Computed values

| crystal | space group | functional | result |
|---|---|---|---|
| BaZrAl6 | P4/mmm | PET-OMat-S (machine-learned potential) | unit cell volume 167.0 Å³; number of atoms in the cell 8; volume per atom 20.88 Å³ |
| intermetallic TiPd | No. 129 | DFT (r2SCAN) | unit cell volume 63.05 Å³; number of atoms in the cell 4 |
| BeSn2N2 (beryllium tin nitride) | No. 6 | r2SCAN+rVV10 | unit cell volume 1133 Å³; number of formula units Z 16 |
| ReRu | R-3m | DFT (PBE) | unit cell volume (hexagonal axes, Z = 3) 86.24 Å³ |
| Ba2 Br1 Cu1 O2 | No. 166 | DFT (PBEsol) | unit cell volume (hexagonal axes) 454.6 Å³; number of atoms in the cell 18 |
| PbCdSn2Te2Se2 | Pmmm | DFT (PBEsol) | unit cell volume 226.6 Å³; number of atoms in the cell 8; volume per atom 28.33 Å³ |
| C14 Laves phase ScTc2 | - | DFT (r2SCAN) | unit cell volume 201.1 Å³; number of atoms in the cell 12 |
| Ca3 Se5 Si1 | No. 62 | DFT (r2SCAN) | unit cell volume 925.2 Å³; number of formula units Z 4 |
| ScRh3Ge2 (scandium rhodium germanide) | No. 194 | DFT (r2SCAN) | unit cell volume 181.7 Å³; number of formula units Z 2 |
| Zr3WN6 (zirconium tungsten nitride) | No. 36 | r2SCAN+rVV10 | unit cell volume (Z = 4) 496.0 Å³ |
| NiAs-type AlP | No. 194 | GFN1-xTB (tight binding) | unit cell volume 70.21 Å³; number of formula units Z 2 |
| AlTaC2 (aluminum tantalum carbide) | No. 186 | optB88-vdW | unit cell volume 105.2 Å³; number of atoms in the cell 8; volume per atom 13.15 Å³ |